[r2SCAN] Pd2HfSn (Pmmn): energy above hull = 53 meV/atom, cohesive energy = 5.17 eV/atom, states at Fermi level = 0.31 per eV per atom, unenhanced Sommerfeld coefficient = 2.96 mJ/(mol K²), density = 12.01 g/cm³, formation energy with spin-orbit coupling = -0.706 eV/atom
[r2SCAN+rVV10] Bi2AuAgCa2 (Pm, monoclinic): energy above hull = 18 meV/atom, cohesive energy = 3.45 eV/atom, states at Fermi level = 0.03 per eV per atom, unenhanced Sommerfeld coefficient = 0.48 mJ/(mol K²), density = 8.20 g/cm³, formation energy with spin-orbit coupling = -0.686 eV/atom
[r2SCAN] Tl6SeO12 (R-3, rhombohedral): energy above hull = 13 meV/atom, cohesive energy = 3.33 eV/atom, states at Fermi level = 0.018 per eV per atom, unenhanced Sommerfeld coefficient = 0.8 mJ/(mol K²), density = 9.86 g/cm³, formation energy with spin-orbit coupling = -0.716 eV/atom
[r2SCAN] Sc7AuS5 (Cmcm, orthorhombic): energy above hull = 5 meV/atom, cohesive energy = 5.36 eV/atom, states at Fermi level = 0.55 per eV per atom, unenhanced Sommerfeld coefficient = 16.8 mJ/(mol K²), density = 4.58 g/cm³, formation energy with spin-orbit coupling = -1.801 eV/atom
[r2SCAN] Ru2TaSc (P4/mmm, tetragonal): energy above hull = 0.0 meV/atom, cohesive energy = 6.82 eV/atom, states at Fermi level = 0.18 per eV per atom, unenhanced Sommerfeld coefficient = 1.68 mJ/(mol K²), density = 11.09 g/cm³, formation energy with spin-orbit coupling = -0.680 eV/atom
[r2SCAN] PtCoY2Si4 (Amm2, orthorhombic): energy above hull = 36 meV/atom, cohesive energy = 5.57 eV/atom, states at Fermi level = 0.41 per eV per atom, unenhanced Sommerfeld coefficient = 7.76 mJ/(mol K²), density = 6.63 g/cm³, formation energy with spin-orbit coupling = -0.897 eV/atom
[r2SCAN] Co3Si (Pmmn): energy above hull = 81 meV/atom, cohesive energy = 4.87 eV/atom, states at Fermi level = 1.11 per eV per atom, unenhanced Sommerfeld coefficient = 10.44 mJ/(mol K²), density = 8.05 g/cm³
[r2SCAN] BiAgPt (F-43m, cubic): energy above hull = 85 meV/atom, cohesive energy = 3.71 eV/atom, states at Fermi level = 0.39 per eV per atom, unenhanced Sommerfeld coefficient = 2.79 mJ/(mol K²), density = 12.54 g/cm³, formation energy with spin-orbit coupling = -0.005 eV/atom
[r2SCAN+rVV10] RbPuI6 (C2/m): energy above hull = 122 meV/atom, cohesive energy = 2.69 eV/atom, states at Fermi level = 0.31 per eV per atom, unenhanced Sommerfeld coefficient = 5.84 mJ/(mol K²), density = 5.06 g/cm³, formation energy with spin-orbit coupling = -1.049 eV/atom
[r2SCAN] Ga6CuIr5 (P2/m, monoclinic): energy above hull = 75 meV/atom, cohesive energy = 5.07 eV/atom, states at Fermi level = 0.25 per eV per atom, unenhanced Sommerfeld coefficient = 7.0 mJ/(mol K²), density = 14.35 g/cm³, formation energy with spin-orbit coupling = -0.338 eV/atom
[r2SCAN] Pt6AuGa (P4/mmm): energy above hull = 55 meV/atom, cohesive energy = 5.23 eV/atom, states at Fermi level = 1.03 per eV per atom, unenhanced Sommerfeld coefficient = 19.36 mJ/(mol K²), density = 19.41 g/cm³, formation energy with spin-orbit coupling = -0.170 eV/atom
[r2SCAN] EuZn (Pm-3m): energy above hull = 0.0 meV/atom, cohesive energy = 2.12 eV/atom, states at Fermi level = 0.72 per eV per atom, unenhanced Sommerfeld coefficient = 3.38 mJ/(mol K²), density = 7.02 g/cm³
[r2SCAN] Zn2PtY2 (C2/m, monoclinic): energy above hull = 67 meV/atom, cohesive energy = 4.12 eV/atom, states at Fermi level = 0.69 per eV per atom, unenhanced Sommerfeld coefficient = 8.15 mJ/(mol K²), density = 7.87 g/cm³, formation energy with spin-orbit coupling = -0.739 eV/atom
[r2SCAN] Sc2IrPt (P4/mmm): energy above hull = 25 meV/atom, cohesive energy = 6.41 eV/atom, states at Fermi level = 0.41 per eV per atom, unenhanced Sommerfeld coefficient = 3.88 mJ/(mol K²), density = 11.56 g/cm³, formation energy with spin-orbit coupling = -1.172 eV/atom
[r2SCAN] Sn2PtPd3Gd2 (P3m1, trigonal): energy above hull = 5 meV/atom, cohesive energy = 4.99 eV/atom, states at Fermi level = 0.47 per eV per atom, unenhanced Sommerfeld coefficient = 8.88 mJ/(mol K²), density = 10.81 g/cm³, formation energy with spin-orbit coupling = -0.909 eV/atom
[r2SCAN] MoSnO4 (I4_1md, tetragonal): energy above hull = 72 meV/atom, cohesive energy = 5.29 eV/atom, states at Fermi level = 0.12 per eV per atom, unenhanced Sommerfeld coefficient = 1.68 mJ/(mol K²), density = 6.55 g/cm³, formation energy with spin-orbit coupling = -1.913 eV/atom
[r2SCAN] Zn2Nb (P6_3/mmc, hexagonal): energy above hull = 0.0 meV/atom, cohesive energy = 3.35 eV/atom, states at Fermi level = 0.39 per eV per atom, unenhanced Sommerfeld coefficient = 2.73 mJ/(mol K²), density = 8.40 g/cm³
[r2SCAN] Ca8AgGa2 (C2/m): energy above hull = 23 meV/atom, cohesive energy = 2.57 eV/atom, states at Fermi level = 0.58 per eV per atom, unenhanced Sommerfeld coefficient = 15.1 mJ/(mol K²), density = 2.74 g/cm³
[r2SCAN] Mo5B2P (I4/mcm, tetragonal): energy above hull = 0.0 meV/atom, cohesive energy = 5.93 eV/atom, states at Fermi level = 0.61 per eV per atom, unenhanced Sommerfeld coefficient = 11.44 mJ/(mol K²), density = 8.94 g/cm³
[r2SCAN+rVV10] AuPbCl6 (C2/m, monoclinic): energy above hull = 67 meV/atom, cohesive energy = 2.59 eV/atom, states at Fermi level = 0.11 per eV per atom, unenhanced Sommerfeld coefficient = 2.08 mJ/(mol K²), density = 4.81 g/cm³, formation energy with spin-orbit coupling = -0.719 eV/atom
[r2SCAN] Ga3Pt4MgSr2 (P-4m2, tetragonal): energy above hull = 0.0 meV/atom, cohesive energy = 4.58 eV/atom, states at Fermi level = 0.44 per eV per atom, unenhanced Sommerfeld coefficient = 10.3 mJ/(mol K²), density = 9.95 g/cm³, formation energy with spin-orbit coupling = -0.900 eV/atom
[r2SCAN+rVV10] HfBeTe (Cmcm, orthorhombic): energy above hull = 0.0 meV/atom, cohesive energy = 5.02 eV/atom, states at Fermi level = 0.21 per eV per atom, unenhanced Sommerfeld coefficient = 1.50 mJ/(mol K²), density = 8.72 g/cm³, formation energy with spin-orbit coupling = -0.658 eV/atom
[r2SCAN] BaMgCuGe2 (I-4m2): energy above hull = 55 meV/atom, cohesive energy = 3.50 eV/atom, states at Fermi level = 0.28 per eV per atom, unenhanced Sommerfeld coefficient = 3.30 mJ/(mol K²), density = 5.55 g/cm³
[r2SCAN+rVV10] VNbSe4 (P2/m, monoclinic): energy above hull = 34 meV/atom, cohesive energy = 4.66 eV/atom, states at Fermi level = 0.25 per eV per atom, unenhanced Sommerfeld coefficient = 3.60 mJ/(mol K²), density = 5.77 g/cm³